DFT results

According to r2SCAN+rVV10, BaCaAu2Sb2 (barium calcium gold antimonide) in P-3m1 has a states at Fermi level with spin-orbit coupling of 0.03 per eV per atom.
According to r2SCAN, Hf6PdTe2 (hafnium palladium telluride) in P-62m has a states at Fermi level with spin-orbit coupling of 0.50 per eV per atom.
According to r2SCAN, Sc2Ir5Sb (scandium iridium antimonide) in Pbam has a states at Fermi level with spin-orbit coupling of 0.47 per eV per atom.
According to r2SCAN, the Au-Zn-Ga compound Au2ZnGa8 in C2/m has a states at Fermi level with spin-orbit coupling of 0.30 per eV per atom.
At the r2SCAN level, the Ta-Rh-Ir-Pt compound TaRhIrPt in Pmmm shows a states at Fermi level with spin-orbit coupling of 0.62 per eV per atom and a cohesive energy with spin-orbit coupling of 6.79 eV/atom.
According to r2SCAN, SrAu2GaSn in P4/nmm has a states at Fermi level with spin-orbit coupling of 0.41 per eV per atom.
At the r2SCAN level, ordered W0.25Mo0.75 in Fm-3m shows a states at Fermi level with spin-orbit coupling of 0.50 per eV per atom.
At the r2SCAN level, ordered Hf0.5Ti1.5Ni in Cmcm shows a states at Fermi level with spin-orbit coupling of 0.89 per eV per atom and a cohesive energy with spin-orbit coupling of 5.12 eV/atom.
According to r2SCAN, HfPdAuIn in F-43m has a states at Fermi level with spin-orbit coupling of 0.39 per eV per atom.
At the r2SCAN level, the Hf-Cu compound Hf3Cu5 in P4/mmm shows a states at Fermi level with spin-orbit coupling of 0.38 per eV per atom and a cohesive energy with spin-orbit coupling of 4.82 eV/atom.
At the r2SCAN level, the Li-Cu-Sn compound Li2CuSn2 in I41/amd shows a states at Fermi level with spin-orbit coupling of 0.25 per eV per atom.
According to r2SCAN, the Sr-Pt-Ga compound Sr2Pt2Ga in C2/c has a states at Fermi level with spin-orbit coupling of 0.21 per eV per atom.
At the r2SCAN+rVV10 level, BaAt3 in P21/m shows a states at Fermi level with spin-orbit coupling of 0.14 per eV per atom.
According to r2SCAN, Hf5B6 (hafnium boride) in Cmmm has a states at Fermi level with spin-orbit coupling of 0.31 per eV per atom and a cohesive energy with spin-orbit coupling of 6.97 eV/atom.
According to r2SCAN, Sm3Pt7Sb4 (samarium platinum antimonide) in C2/m has a states at Fermi level with spin-orbit coupling of 0.42 per eV per atom.
According to r2SCAN, the Ba-Ni-Rh-Sn compound Ba2NiRhSn4 in Amm2 has a states at Fermi level with spin-orbit coupling of 0.46 per eV per atom.
According to r2SCAN, Ba2Pt3AuIn4 in P-4m2 has a states at Fermi level with spin-orbit coupling of 0.51 per eV per atom.
At the r2SCAN+rVV10 level, Tl2PuSnSe4 in P2/m shows a states at Fermi level with spin-orbit coupling of 0.47 per eV per atom.
According to r2SCAN, ScHf2Zr7 in Immm has a states at Fermi level with spin-orbit coupling of 0.94 per eV per atom and a cohesive energy with spin-orbit coupling of 5.46 eV/atom.
At the r2SCAN level, β-Sn in I41/amd shows a states at Fermi level with spin-orbit coupling of 0.44 per eV per atom.
At the r2SCAN level, Ba3Sn2Ge4 in C2/m shows a states at Fermi level with spin-orbit coupling of 0.06 per eV per atom.
According to r2SCAN, La2Ir3PdAs4 in P-4m2 has a states at Fermi level with spin-orbit coupling of 0.52 per eV per atom.
At the r2SCAN+rVV10 level, the Hg-Sn-Bi compound HgSn2Bi2 in P4/mbm shows a states at Fermi level with spin-orbit coupling of 0.40 per eV per atom.
According to r2SCAN, ThPt in Cmcm has a states at Fermi level with spin-orbit coupling of 0.61 per eV per atom.